First-principles data

We ran r2SCAN meta-GGA on Al2Cr3TiC2 (space group P3m1, #156) and found that its ΔE_hull is 96 meV atom⁻¹, its crystal binding energy relative to isolated atoms is 4.98 eV per atom, its electronic density of states at the Fermi level N(EF) is 0.37 per eV per atom, its Sommerfeld parameter γ from the bare DOS at EF is 7.04 mJ/(mol K²) and its D_calc is 4.93 g/cm^3.
When Ga3Pd2Sc2 (space group C2/m, #12) is calculated with r2SCAN meta-GGA, the ΔE_hull is 60 meV atom⁻¹, the crystal binding energy relative to isolated atoms is 4.31 eV per atom, the electronic density of states at the Fermi level N(EF) is 0.57 per eV per atom, the Sommerfeld parameter γ from the bare DOS at EF is 9.38 mJ/(mol K²) and the D_calc is 7.08 g/cm^3.
When SnPd5Ca2Ge2 (space group P4/mbm, #127) is calculated with r2SCAN meta-GGA, the ΔE_hull is 80 meV atom⁻¹, the crystal binding energy relative to isolated atoms is 4.23 eV per atom, the electronic density of states at the Fermi level N(EF) is 0.42 per eV per atom, the Sommerfeld parameter γ from the bare DOS at EF is 9.8 mJ/(mol K²), the D_calc is 7.89 g/cm^3 and the E_form (SOC) is -0.658 eV per atom.
We ran r2SCAN meta-GGA on SnNb6Ti2 (space group C2/m, #12) and found that its ΔE_hull is 82 meV atom⁻¹, its crystal binding energy relative to isolated atoms is 5.77 eV per atom, its electronic density of states at the Fermi level N(EF) is 1.03 per eV per atom, its Sommerfeld parameter γ from the bare DOS at EF is 21.87 mJ/(mol K²), its D_calc is 7.83 g/cm^3 and its E_form (SOC) is -0.077 eV per atom.